PBE run on L10 NiPt (space group No. 123) finished: volume of the unit cell = 26.79 Å³, number of atoms in the cell = 2, volume per atom = 13.40 Å³
vdW-DF3-opt2 run on α-AgGaO2 (space group R-3m) finished: volume of the unit cell (hexagonal axes) = 146.0 Å³, number of atoms in the cell = 12, volume per atom = 12.17 Å³
SevenNet-l3i5 (machine-learned potential) run on BiSO3F (space group P21/m) finished: volume of the unit cell (Z = 2) = 216.4 Å³
PET-OMat-S+D3(BJ) (machine-learned potential) run on SrGaAs (space group P3m1) finished: volume of the unit cell (3 atoms) = 75.99 Å³
PBEsol run on NiN2O6 (space group No. 205) finished: volume of the unit cell (36 atoms) = 397.5 Å³
HSE06 run on manganese(II,III) oxide (space group No. 141) finished: volume of the unit cell = 314.4 Å³, number of atoms in the cell = 28
r2SCAN+rVV10 run on CsBaBi (space group No. 194) finished: volume of the unit cell = 258.8 Å³, number of atoms in the cell = 6, volume per atom = 43.13 Å³
PBEsol run on yttrium scandate (space group No. 156) finished: volume of the unit cell = 60.53 Å³, number of atoms in the cell = 5
PBEsol run on KIrS2 (space group No. 156) finished: volume of the unit cell (4 atoms) = 85.22 Å³, volume per atom = 21.30 Å³
r2SCAN run on SrNi4Si4 (space group No. 137) finished: volume of the unit cell (Z = 2) = 253.4 Å³
HSE06 run on Hf2MnIr2PtAl2 (space group No. 115) finished: volume of the unit cell = 122.2 Å³, number of formula units Z = 1, volume per atom = 15.28 Å³
r2SCAN run on Ga8C (space group P21/c) finished: volume of the unit cell (72 atoms) = 1359 Å³, volume per atom = 18.87 Å³
r2SCAN run on Ta3AlB8 (space group No. 191) finished: volume of the unit cell (12 atoms) = 108.0 Å³
r2SCAN run on IrPt3Si4 (space group Pm) finished: volume of the unit cell = 118.5 Å³, number of formula units Z = 1
PBEsol run on cesium hexachloroselenate (space group No. 225) finished: volume of the unit cell (36 atoms) = 1081 Å³
r2SCAN run on AlCm3S6 (space group Cmc21) finished: volume of the unit cell = 962.4 Å³, number of atoms in the cell = 40
r2SCAN+U run on Al2MoO6 (space group No. 60) finished: volume of the unit cell = 340.2 Å³, number of formula units Z = 4
SevenNet-l3i5 (machine-learned potential) run on LaCoAl (space group No. 14) finished: volume of the unit cell = 249.4 Å³, number of atoms in the cell = 12, volume per atom = 20.79 Å³
PBEsol run on PtNiAg2Al6 (space group Amm2) finished: volume of the unit cell = 298.4 Å³, number of formula units Z = 2
PBE run on CuBiNb2O6 (space group No. 25) finished: volume of the unit cell (Z = 1) = 126.5 Å³
r2SCAN run on Rb2CdZrO4 (space group I-4) finished: volume of the unit cell (16 atoms) = 319.6 Å³, volume per atom = 19.97 Å³
HSE06 run on CuPt3Al8 (space group No. 221) finished: volume of the unit cell = 202.9 Å³, number of atoms in the cell = 12
PBEsol run on double perovskite Ba2MgTeO6 finished: volume of the unit cell (40 atoms) = 532.0 Å³
r2SCAN+rVV10 run on ScHf2Sb (space group No. 63) finished: volume of the unit cell (Z = 4) = 363.2 Å³